DFT results

crystal & space group & functional & result \\
\hline
trigonal rubidium hexafluorogermanate & - & r2SCAN meta-GGA & mean net atomic charge of Rb from Bader analysis 0.93 e; mean net atomic charge of Ge from Bader analysis 2.78 e; mean net atomic charge of F from Bader analysis -0.77 e \\
CaNiPdO4 & Imma & r2SCAN+U & mean net atomic charge of Ca from Bader analysis 1.57 e; mean net atomic charge of Ni from Bader analysis 1.31 e; mean net atomic charge of Pd from Bader analysis 1.47 e; mean net atomic charge of O from Bader analysis -1.09 e \\
Rb2NaPuCl6 & P21/c & r2SCAN+U & mean net atomic charge of Rb from Bader analysis 0.88 e; mean net atomic charge of Na from Bader analysis 0.89 e; mean net atomic charge of Pu from Bader analysis 2.05 e; mean net atomic charge of Cl from Bader analysis -0.78 e \\
NiMo6Te8 & P1 & r2SCAN meta-GGA & mean net atomic charge of Ni from Bader analysis -0.01 e; mean net atomic charge of Mo from Bader analysis 0.57 e; mean net atomic charge of Te from Bader analysis -0.43 e \\
YAg2Au4Al & R-3m & r2SCAN meta-GGA & mean net atomic charge of Y from Bader analysis 1.84 e; mean net atomic charge of Ag from Bader analysis 0.03 e; mean net atomic charge of Au from Bader analysis -0.92 e; mean net atomic charge of Al from Bader analysis 1.76 e \\
Ba3InZr2O9 & P-3m1 & r2SCAN meta-GGA & mean net atomic charge of Ba from Bader analysis 1.59 e; mean net atomic charge of In from Bader analysis 1.97 e; mean net atomic charge of Zr from Bader analysis 2.63 e; mean net atomic charge of O from Bader analysis -1.33 e \\
Tl3BiCl6 & P42/m & r2SCAN+rVV10 & mean net atomic charge of Tl from Bader analysis 0.77 e; mean net atomic charge of Bi from Bader analysis 1.74 e; mean net atomic charge of Cl from Bader analysis -0.67 e \\
Ba2CrO5 & C2/m & r2SCAN meta-GGA & mean net atomic charge of Ba from Bader analysis 1.58 e; mean net atomic charge of Cr from Bader analysis 2.17 e; mean net atomic charge of O from Bader analysis -1.07 e \\
Y3PtAgAuIn3 & P-6 & r2SCAN meta-GGA & mean net atomic charge of Y from Bader analysis 1.72 e; mean net atomic charge of Pt from Bader analysis -1.99 e; mean net atomic charge of Ag from Bader analysis -0.93 e; mean net atomic charge of Au from Bader analysis -1.67 e; mean net atomic charge of In from Bader analysis -0.19 e \\
Ag3BS4 & Pmn21 & r2SCAN meta-GGA & mean net atomic charge of Ag from Bader analysis 0.49 e; mean net atomic charge of B from Bader analysis 1.67 e; mean net atomic charge of S from Bader analysis -0.78 e \\
Y4Al2S & C2/m & r2SCAN meta-GGA & mean net atomic charge of Y from Bader analysis 1.33 e; mean net atomic charge of Al from Bader analysis -1.78 e; mean net atomic charge of S from Bader analysis -1.77 e \\
Cu4InGa & F-43m & r2SCAN meta-GGA & mean net atomic charge of Cu from Bader analysis -0.18 e; mean net atomic charge of In from Bader analysis 0.50 e; mean net atomic charge of Ga from Bader analysis 0.21 e \\
Ba3SiS5 & I4/mcm & r2SCAN+rVV10 & mean net atomic charge of Ba from Bader analysis 1.50 e; mean net atomic charge of Si from Bader analysis 2.74 e; mean net atomic charge of S from Bader analysis -1.45 e \\
Cu8Al2Ge & C2/m & r2SCAN meta-GGA & mean net atomic charge of Cu from Bader analysis -0.37 e; mean net atomic charge of Al from Bader analysis 1.53 e; mean net atomic charge of Ge from Bader analysis -0.12 e \\
MgZrTi & P4/nmm & r2SCAN meta-GGA & mean net atomic charge of Mg from Bader analysis 0.53 e; mean net atomic charge of Zr from Bader analysis -0.66 e \\
Ba6N3IBr2 & P-3m1 & r2SCAN+rVV10 & mean net atomic charge of Ba from Bader analysis 1.34 e; mean net atomic charge of N from Bader analysis -1.86 e; mean net atomic charge of I from Bader analysis -0.79 e; mean net atomic charge of Br from Bader analysis -0.82 e \\
Rb2Cu2Si8O19 & P21/m & r2SCAN+U & mean net atomic charge of Rb from Bader analysis 0.91 e; mean net atomic charge of Cu from Bader analysis 1.25 e; mean net atomic charge of Si from Bader analysis 3.34 e; mean net atomic charge of O from Bader analysis -1.63 e \\
La2YMgCo & P4/mmm & r2SCAN meta-GGA & mean net atomic charge of La from Bader analysis 0.79 e; mean net atomic charge of Y from Bader analysis 1.19 e; mean net atomic charge of Mg from Bader analysis -1.04 e; mean net atomic charge of Co from Bader analysis -1.73 e \\
LaCo4 & I4/mmm & r2SCAN meta-GGA & mean net atomic charge of La from Bader analysis 1.45 e; mean net atomic charge of Co from Bader analysis -0.36 e \\
BaSr2Pt & Cmcm & r2SCAN+rVV10 & mean net atomic charge of Ba from Bader analysis 0.74 e; mean net atomic charge of Sr from Bader analysis 0.81 e; mean net atomic charge of Pt from Bader analysis -2.37 e \\
ZnCoO3 & P-1 & r2SCAN+U & mean net atomic charge of Zn from Bader analysis 1.40 e; mean net atomic charge of Co from Bader analysis 1.68 e; mean net atomic charge of O from Bader analysis -1.03 e \\
Na2MnCrTe4 & P2/m & r2SCAN+rVV10 & mean net atomic charge of Na from Bader analysis 0.84 e; mean net atomic charge of Mn from Bader analysis 0.99 e; mean net atomic charge of Cr from Bader analysis 1.07 e; mean net atomic charge of Te from Bader analysis -0.93 e \\
Ac3N3Br & R-3 & r2SCAN+rVV10 & mean net atomic charge of Ac from Bader analysis 1.98 e; mean net atomic charge of N from Bader analysis -1.70 e; mean net atomic charge of Br from Bader analysis -0.84 e \\
NdMnPO & P4/nmm & r2SCAN meta-GGA & mean net atomic charge of Nd from Bader analysis 2.09 e; mean net atomic charge of Mn from Bader analysis 0.80 e; mean net atomic charge of P from Bader analysis -1.51 e; mean net atomic charge of O from Bader analysis -1.38 e \\